Computed values

Calculations on Mo2O5 [P2_1/m] with r2SCAN+U yield a calculated density of 4.17 g/cm3 and an E_hull (compound itself excluded from the hull) of 35 meV atom⁻¹. With r²SCAN, we obtain for CaN2Zn2 [P-3m1] a calculated density of 5.38 g/cm3. Calculations on HoLuS3 [R32] with r2SCAN+rVV10 yield a calculated density of 5.77 g/cm3. With r²SCAN, we obtain for H3PdY [Cmcm] a calculated density of 6.38 g/cm3, a cohesive energy of the solid of 3.66 eV atom⁻¹ and a density of states at the Fermi level of 0.272 per eV per atom. Measurements on CSi (alpha, wurtzite, P63mc) find a density of 3.21 g/cm³ (300 K). Measurements on CSi (phase not stated) find a cohesive energy of 1185 kJ/mol, or 6.141 eV per atom. With r2SCAN+rVV10, we obtain for CSi [R-3m] a calculated density of 1.83 g/cm3, an E_hull (compound itself excluded from the hull) of 896 meV atom⁻¹ and a cohesive energy of the solid of 5.69 eV atom⁻¹. With r²SCAN, we obtain for Ir2NbTa [P4/mmm] a calculated density of 17.26 g/cm3, an E_hull (compound itself excluded from the hull) of 16 meV atom⁻¹, a cohesive energy of the solid of 7.78 eV atom⁻¹ and a density of states at the Fermi level of 0.71 per eV per atom. Calculations on LiScMgSb2 [P3m1] with r²SCAN yield a calculated density of 4.32 g/cm3, an E_hull (compound itself excluded from the hull) of 67 meV atom⁻¹ and a cohesive energy of the solid of 3.28 eV atom⁻¹. With r2SCAN+rVV10, we obtain for Br3CsSn [P4/mbm] a calculated density of 4.29 g/cm3 and a cohesive energy of the solid of 3.09 eV atom⁻¹. Calculations on Ga3Sr [Cmcm] with r2SCAN+rVV10 yield a calculated density of 5.56 g/cm3, an E_hull (compound itself excluded from the hull) of 0 meV atom⁻¹, a cohesive energy of the solid of 3.29 eV atom⁻¹ and a density of states at the Fermi level of 0.28 per eV per atom. In experiments on Ca3N2 (γ), the density is 2.63 g/cm³ (X-ray). With r²SCAN, we obtain for Ca3N2 [R-3c] a calculated density of 2.72 g/cm3, an E_hull (compound itself excluded from the hull) of 17 meV atom⁻¹ and a cohesive energy of the solid of 4.10 eV atom⁻¹. Calculations on O9P4 [R-3c] with r2SCAN+rVV10 yield a calculated density of 2.80 g/cm3, an E_hull (compound itself excluded from the hull) of 45 meV atom⁻¹ and a cohesive energy of the solid of 5.09 eV atom⁻¹. Calculations on Pd3Be5 [P4/mmm] with r²SCAN yield a calculated density of 7.22 g/cm3, an E_hull (compound itself excluded from the hull) of 58 meV atom⁻¹, a cohesive energy of the solid of 4.33 eV atom⁻¹ and a density of states at the Fermi level of 0.30 per eV per atom. Calculations on B4Co3V [Pmm2] with r²SCAN yield a calculated density of 6.98 g/cm3, an E_hull (compound itself excluded from the hull) of 83 meV atom⁻¹, a cohesive energy of the solid of 5.82 eV atom⁻¹ and a density of states at the Fermi level of 0.42 per eV per atom. Calculations on Au3IrZn5 [I4mm] with r²SCAN yield a calculated density of 13.72 g/cm3, a cohesive energy of the solid of 2.97 eV atom⁻¹ and a density of states at the Fermi level of 0.24 per eV per atom. In experiments on Te3Zr (P21/m), the density is 6970 kg/m³. Calculations on Te3Zr [P2_1/m] with r2SCAN+rVV10 yield a calculated density of 6.64 g/cm3, an E_hull (compound itself excluded from the hull) of -15 meV atom⁻¹, a cohesive energy of the solid of 4.18 eV atom⁻¹ and a density of states at the Fermi level of 0.29 per eV per atom. With r²SCAN, we obtain for CaF6Ru [R-3] a calculated density of 3.54 g/cm3, an E_hull (compound itself excluded from the hull) of -16 meV atom⁻¹ and a cohesive energy of the solid of 4.55 eV atom⁻¹. With r2SCAN+rVV10, we obtain for Cs2HgSe2 [Pbam] a calculated density of 5.19 g/cm3, an E_hull (compound itself excluded from the hull) of -37 meV atom⁻¹ and a cohesive energy of the solid of 2.59 eV atom⁻¹. In the lab, Zr3Al (Pm-3m) shows a density of 5.971 g/cm³ (X-ray density). Calculations on Zr3Al [Pm-3m] with PBE yield a calculated density of 5.94 g/cm3, an E_hull (compound itself excluded from the hull) of -31 meV atom⁻¹, a cohesive energy of the solid of 5.81 eV atom⁻¹ and a density of states at the Fermi level of 0.71 per eV per atom. Calculations on Lu12Ni2Pb3 [I4/mmm] with r²SCAN yield a calculated density of 10.76 g/cm3, an E_hull (compound itself excluded from the hull) of 56 meV atom⁻¹, a cohesive energy of the solid of 4.44 eV atom⁻¹ and a density of states at the Fermi level of 0.52 per eV per atom. Calculations on ReTc3 [P-6m2] with r²SCAN yield a calculated density of 13.91 g/cm3, an E_hull (compound itself excluded from the hull) of -7 meV atom⁻¹, a cohesive energy of the solid of 6.59 eV atom⁻¹ and a density of states at the Fermi level of 0.74 per eV per atom. With r2SCAN+U+rVV10, we obtain for Br2HTlV [Cmcm] a calculated density of 5.81 g/cm3 and an E_hull (compound itself excluded from the hull) of 50 meV atom⁻¹. Calculations on MgNa2SnTe4 [Pc] with r2SCAN+rVV10 yield a calculated density of 4.51 g/cm3, an E_hull (compound itself excluded from the hull) of 29 meV atom⁻¹ and a cohesive energy of the solid of 2.94 eV atom⁻¹. With PBE, we obtain for GdMnO3 [Pnma] a calculated density of 7.31 g/cm3 and a cohesive energy of the solid of 5.99 eV atom⁻¹. Calculations on AgSn2 [Fm-3m] with PBEsol yield a calculated density of 7.702 g/cm3, a ⟨dNN⟩ of 2.892 Å, an a-axis length of 6.678 Å and an average nearest-neighbor distance at the 8-coordinate Ag site of 2.892 Å.